DFT results

A (110) surface slab of TiTaMoIr (about 9 Å thick) was studied in PBEsol, where its density of states within about 0.2 eV of the Fermi energy equals 0.716 states/eV per atom.
RhPtCuAl<sub>3</sub> (space group Pmm2) (on the lattice of NiPtCuAl3) was studied in r²SCAN, where its density of states within about 0.2 eV of the Fermi energy equals 0.474 states/eV per atom.
L12 AgCu<sub>3</sub> (on the lattice of PdCu3) was studied in PBEsol (remark: doubtful: the k-mesh, or the interpolation on it, may be too coarse), where its density of states within about 0.2 eV of the Fermi energy equals 0.323 states/eV per atom and its ⟨v<sub>F</sub>⟩ equals 8.836 10⁵ m/s.
Ta2Nb7 (space group C2/m) (-1% biaxial strain in the (100) plane) was studied in r²SCAN, where its density of states within about 0.2 eV of the Fermi energy equals 1.390 states/eV per atom, its E(ε) − E(0) equals 2.020 meV atom⁻¹ and its ⟨σ<sub>∥</sub>⟩ (tension positive) equals -1.597 GPa.